Simulation summary

- CaLaFeCrO6 (space group #7): r2SCAN+U and HSE06 (remark: signs depend on the cell's orientation) piezoelectric strain coefficient (d31) 1.3 pC/N, piezoelectric strain coefficient (d32) 1.3 pC/N, piezoelectric strain coefficient (d33) -3.4 pC/N, piezoelectric strain coefficient (d35) -1.9 pC/N
- ordered Mg0.25Cd0.5Zn0.25Se (space group #82): r2SCAN+rVV10 rms displacement at 298 K (Mg, c) 0.123 Å, rms displacement at 298 K (Mg, perpendicular to c) 0.125 Å, rms displacement at 298 K (Cd, c) 0.138 Å, rms displacement at 298 K (Cd, perpendicular to c) 0.135 Å, rms displacement at 298 K (Zn, c) 0.124 Å, rms displacement at 298 K (Zn, perpendicular to c) 0.126 Å
- La4Ag2PbGa (space group R-3m), +3.6% uniaxial strain along [11-20]: PBEsol density of states within about 0.2 eV of the Fermi level 0.950 states/eV per atom, energy relative to the unstrained cell 3.624 meV/atom, uniaxial stress, positive in tension 1.213 GPa
- Rb2Tl4O7 (space group #162): r2SCAN energy above hull 20 meV/atom, cohesive energy 3.26 eV/atom, density 8.16 g/cm³, formation energy with spin-orbit coupling -0.950 eV/atom